crystal	symmetry	system	functional	frequency at 50% cumulative lattice thermal conductivity for 100 nm grains [cm⁻¹]	frequency at 90% cumulative lattice thermal conductivity for 100 nm grains [cm⁻¹]
Ce$_2$CdO$_2$Se$_2$	#137	T/K = 300	r²SCAN	67	346
Ba$_4$SeS$_3$	#65	T/K = 600	r2SCAN+rVV10	52	100
CaFe$_3$O$_5$	#63	T/K = 300	r2SCAN+U	104	286
MnNb$_2$S$_6$	#12	T/K = 600	r2SCAN+rVV10	76	196
MnIn$_2$Se$_3$S	#1	T/K = 600	r2SCAN+rVV10	36	66
PbZnF$_6$	#148	T/K = 300	r²SCAN	52	139
KCdZn2(BO3)2F	P-31c	at 300 K	r²SCAN	57	203
GeSiSe$_3$	#162	T/K = 600	r2SCAN+rVV10	38	90
LiLa$_2$NbO$_6$	#14	T/K = 300	r²SCAN	57	327
Rb$_2$Li$_{14}$Pb$_3$O$_{14}$	#71	T/K = 300	r²SCAN	50	281
CrWF$_6$	#148	T/K = 600	r2SCAN+U	60	162
MgSi$_2$B$_{12}$	#62	T/K = 600	r²SCAN	180	421
CdAs$_2$O$_6$	#162	T/K = 600	r²SCAN	123	413
K$_2$AgF$_4$	#14	T/K = 300	r²SCAN	49	158
CsGdSiS$_4$	#19	T/K = 600	r2SCAN+rVV10	41	157
K5CuSb2	R-3m	at 300 K	r2SCAN+rVV10	32	83
Zn$_2$AlCr$_3$Se$_8$	#166	T/K = 600	r²SCAN	64	134
Ca3CuRhO6	C2/c	at 300 K	r²SCAN	83	240
Ba$_3$Zn$_5$In$_2$O$_{11}$	#216	T/K = 600	r²SCAN	45	116
RhF4	Fdd2	at 600 K	r²SCAN	53	123
ZnS	P3m1	at 600 K	r²SCAN	69	138
Ge3N4	P31c	at 600 K	r²SCAN	113	280
Y$_2$InSbO$_7$	#74	T/K = 300	r²SCAN	78	364
Mg$_2$SiO$_4$	#36	T/K = 300	r²SCAN	156	399